| Crystal | Symmetry | Theory | Volume [Å³/atom] |
|---|---|---|---|
| SbTl3 | Pm-3m | MACE-MPA-0 (machine-learned potential) | 30.7 |